First-principles data

DFT (r2SCAN) gives L12 NdPt₃ a Vzz at the Nd nucleus of 0.00 ×10²¹ V/m².
r2SCAN+rVV10 predicts that HgCd₃Te₄ [No. 115] has a me* (∥ ab) of 0.071 m0 and an electron effective mass along [001] of 0.073 m0.
PBEsol+DMFT gives WMo₂S₂Te₄ [No. 156] (+2% uniaxial deformation along [112̄0]) a max. long-lived d moment (PM state) of 0.066 μB, a max. instantaneous d moment of 1.770 μB and a mass enhancement m*/m of 1.045.
optB86b-vdW gives a sheet of Hf₃Se₂ [No. 139] (3 layers thick) (remark: doubtful) an E_vac − EF of 4.05 eV.
HSE12s gives SrCaPt3Zn [R3m] a calculated band-gap energy of 0.00 eV.
DFT-PBEsol predicts that In₆AlP₅Sb₂ [No. 160] has a bulk modulus B0 of 59 GPa.
r2SCAN with spin–orbit coupling gives VFeIrAl [No. 216] a magnetic anisotropy energy density of -3.27 MJ/m³.
BLYP gives cinnabar-type CdTe [P3121] a lowest zone-center optical phonon frequency (negative if imaginary) of 19.76 cm^-1.
r2SCAN+U shifted to the HSE06 gap gives CaMnGe₂O₇ [No. 5] a long-wavelength refractive index of 2.03, an ion-clamped dielectric constant of 4.11, a refractive index n (λ = 589 nm) of 2.12, a Δn(λ → ∞) of 0.066, a refractive-index anisotropy at 589 nm of 0.093 and an Abbe number (νd) of 13.
PET-OMat-S (machine-learned potential) predicts that InV₄NiSe₈ [No. 216] has a longitudinal acoustic velocity (polycrystalline average) of 3.924 km s⁻¹, a S-wave velocity of the polycrystalline material of 2.095 km s⁻¹ and a Debye temperature derived from elastic moduli of 251.7 K.
r2SCAN+rVV10 gives TlAg₂TcCl₈ [No. 2] an electron effective mass at 14° from [11̄0] of 1.4 m0, an electron effective mass me* at 22° from the (001) normal of 5.0 m0 and an electron effective mass at 18° from [110] of 41 m0.
r2SCAN+rVV10 predicts that the LiCdBi (2 0 1) surface [No. 62] has an E_vac − EF of 3.76 eV.
DFT (r2SCAN) gives Hf₆Zn₆O [No. 227] a bulk modulus B0 of 134 GPa.
DFT (r2SCAN) gives Ba₂Sr₃Ge₃Si₄ [No. 189] a Si 3p orbital occupancy per atom of 3.3 and a band center ε_3p − EF of occupied Si states of -3.10 eV.
DFT (r2SCAN) gives kukharenkoite-(La) (Ba₂La(CO₃)₃F) an average phonon frequency of the Ba atoms of 100 cm^-1, an average phonon frequency of the La atoms of 135 cm^-1, an average phonon frequency of the C atoms of 1007 cm^-1, an average phonon frequency of the O atoms of 488 cm^-1 and an average phonon frequency of the F atoms of 217 cm^-1.
r2SCAN with spin–orbit coupling predicts that holes in ZrI₂ [No. 31] (remark: The undoped crystal's own electrons and holes change the coefficient by 10 μV/K or more up to 10¹⁸ per cm³ at 300 K, up to 10²⁰ at 600 K and up to 10²⁰ at 900 K, and the second set's often at heavier doping and lower temperature too. Those values, of which some even have their sign reversed, hang on the gap, and on giving electrons and holes the same relaxation time. r2SCAN usually makes a gap too narrow. HSE06 gives these bands a gap of 0.65 eV) has a Seebeck coefficient S at T = 900 K and doping concentration 1e+18 cm⁻³ of -33 μV/K, a Seebeck coefficient S at T = 900 K and doping concentration 1e+19 cm⁻³ of -16 μV/K, a Seebeck coefficient S at T = 900 K and doping concentration 1e+20 cm⁻³ of 114 μV/K and a Seebeck coefficient S at T = 900 K and doping concentration 1e+21 cm⁻³ of 129 μV/K.